Computed values

compound	symmetry	method	result
IrTeI	P21/m	r2SCAN+rVV10	effective mass of electrons in the layer plane 0.36 m_0; electron DOS effective mass 0.74 m_0; conduction-band effective DOS at 300 K 1.6e+19 cm⁻³; energy separation to the next conduction band 0.68 eV; hole effective mass m_p* 0.83 m_0; hole effective mass parallel to the layers 0.66 m_0
C6H12CaO12Zn	C2/c	r2SCAN+rVV10	effective mass of electrons in the layer plane 1.8 m_0; electron DOS effective mass 1.7 m_0; conduction-band effective DOS at 300 K 5.4e+19 cm⁻³; energy separation to the next conduction band 0.00 eV; hole effective mass m_p* 15 m_0; hole effective mass parallel to the layers 12 m_0
Br4 O1 Pb1 V1	C2	r2SCAN+U+rVV10	effective mass of electrons in the layer plane 2.7 m_0; electron DOS effective mass 8.4 m_0; conduction-band effective DOS at 300 K 6.1e+20 cm⁻³; gap to the next-higher conduction band in the same spin channel 0.02 eV; hole effective mass m_p* 3.4 m_0; hole effective mass parallel to the layers 4.0 m_0
Gd1 P1 S1 Se3	P-1	r2SCAN+rVV10	effective mass of electrons in the layer plane 0.81 m_0; electron DOS effective mass 1.6 m_0; conduction-band effective DOS at 300 K 5.2e+19 cm⁻³; gap to the next-higher conduction band in the same spin channel 0.25 eV; hole effective mass m_p* 2.0 m_0; hole effective mass parallel to the layers 1.8 m_0
Se3 V1	P2_1/m	r2SCAN+rVV10	effective mass of electrons in the layer plane 0.56 m_0; electron DOS effective mass 2.2 m_0; conduction-band effective DOS at 300 K 8.2e+19 cm⁻³; gap to the next-higher conduction band in the same spin channel 0.05 eV; hole effective mass m_p* 1.7 m_0; hole effective mass parallel to the layers 1.7 m_0
C2H5LiO2	Pbca	r2SCAN+rVV10	effective mass of electrons in the layer plane 1.9 m_0; electron DOS effective mass 4.3 m_0; conduction-band effective DOS at 300 K 2.2e+20 cm⁻³; energy separation to the next conduction band 0.00 eV; hole effective mass m_p* 9.7 m_0; hole effective mass parallel to the layers 7.0 m_0
Ni5(TeO3)4Br2	C2/c	r2SCAN+U+rVV10	effective mass of electrons in the layer plane 11 m_0; electron DOS effective mass 7.7 m_0; conduction-band effective DOS at 300 K 5.4e+20 cm⁻³; gap to the next-higher conduction band in the same spin channel 0.10 eV; hole effective mass m_p* 2.9 m_0; hole effective mass parallel to the layers 2.4 m_0
molybdomenite (lead(II) selenite)	-	DFT-r2SCAN	effective mass of electrons in the layer plane 0.44 m_0; electron DOS effective mass 0.57 m_0; conduction-band effective DOS at 300 K 1.1e+19 cm⁻³; energy separation to the next conduction band 0.55 eV; hole effective mass m_p* 1.8 m_0; hole effective mass parallel to the layers 2.5 m_0
Cl6 Co2 Pb1	C2/m	r2SCAN+U+rVV10	effective mass of electrons in the layer plane 9.5 m_0; electron DOS effective mass 11 m_0; conduction-band effective DOS at 300 K 9.6e+20 cm⁻³; gap to the next-higher conduction band in the same spin channel 0.00 eV; hole effective mass m_p* 5.1 m_0; hole effective mass parallel to the layers 5.5 m_0